First-principles data

Compound & Space group & Method & Remark & Total spin moment per formula unit [μB] \\
\hline
monoclinic YCI & No. 12 & r2SCAN+D4 & - & 0.00 \\
KMgN & P4/nmm & r2SCAN+rVV10 & - & 0.00 \\
tetragonal Ti$_3$P & No. 82 & DFT-r2SCAN & - & 0.00 \\
hexagonal ReFe$_6$Ge$_6$ & No. 191 & DFT-r2SCAN & another spin order may be lower & 14.4 \\
BaMn(SeO4)2 & P321 & DFT-r2SCAN & - & 0.00 \\
tetragonal manganese disilicide & No. 139 & LDA (VWN) & other calculations of this phase find no net moment & 0.87 \\
monoclinic V$_3$SeBr$_7$ & No. 8 & r2SCAN+U+rVV10 & - & 6.00 \\
cubic LaAg$_3$Fe$_4$O$_{12}$ & No. 204 & DFT-r2SCAN & - & 0.00 \\
tetragonal Pt$_3$Si$_2$ & No. 139 & DFT-r2SCAN & - & 0.00 \\
monoclinic ScOBr·H$_2$O & No. 11 & r2SCAN+rVV10 & - & 0.00 \\
monoclinic Mo$_2$Br$_8$Cl & No. 12 & r2SCAN+U+rVV10 & - & 0.00 \\
ZrCuSiAs-type LaMnAsO & - & r2SCANh & - & 0.00 \\
hexagonal Ta$_{10}$Ir$_3$Si$_3$N$_2$ & No. 189 & DFT-r2SCAN & - & 0.00 \\
ZnMn2O4 & I41/amd & DFT-r2SCAN & - & 0.00 \\
orthorhombic CsZr$_{14}$Ga$_4$Sn$_2$Si$_8$ & No. 71 & DFT-r2SCAN & - & 0.00 \\
rhombohedral MnNbS$_2$ & No. 160 & r2SCAN+rVV10 & the magnetic order is undecided & 0.00 \\